## rhombohedral Bi₂Sn₂O₅ in R3̄m
r2SCAN+rVV10 results
cell volume V (hexagonal axes, 27 atoms): 456.0 Å³
volume per atom: 16.89 Å³

## K3Y2PaS6 in C2/m
r2SCAN+rVV10 results
cell volume V: 614.4 Å³
number of atoms in the cell: 24

## rhombohedral Ga₁₅Al₁₆Ge₂As₃₁ in R3m
r2SCANh results
cell volume V (hexagonal axes): 4368 Å³
number of atoms in the cell: 192

## orthorhombic sodium metaniobate (NaNbO₃) in Pna2₁
DFT (r2SCAN) results
cell volume V: 236.8 Å³
number of atoms in the cell: 20

## cubic Sr₃MgO in Pm3̄m
LAK results
cell volume V (5 atoms): 152.5 Å³

## Sc2H2IBr3 in P3m1
rVV10 results
cell volume V (Z = 1): 166.0 Å³

## Ba5In4Bi5 in P4nc
DFT (r2SCAN) results
cell volume V (Z = 2): 1042 Å³

## orthorhombic InAlPAs in Pmm2
DFT-PBEsol results
cell volume V: 95.95 Å³
number of formula units Z: 1